Formula & Symmetry & Theory & Remark & Result \\
\hline
Sn2GeS3 & C2/c & mBJ & doubtful: the gap is so narrow that the bands may be crossed or inverted & computed smallest direct gap 0.079 eV \\
Tl$_{2}$HfCl$_{4}$F$_{2}$ & C2/m & r2SCAN+rVV10 & - & electron effective mass 1.50 electron masses \\
BaPd$_{2}$Te$_{4}$ & P2$_{1}$/m & r2SCAN+rVV10 & - & electrons per atom (filled shells, Ba 5p) 6.0; band centre from the valence band top (filled shells, Ba 5p) -13.58 eV; electrons per atom (filled shells, Pd 4d) 9.3; band centre from the valence band top (filled shells, Pd 4d) -2.70 eV; electrons per atom (filled shells, Te 5s) 1.8; band centre from the valence band top (filled shells, Te 5s) -11.06 eV \\
FeCo$_{6}$ & C2/m & r²SCAN & - & volume 11 Å³ per atom \\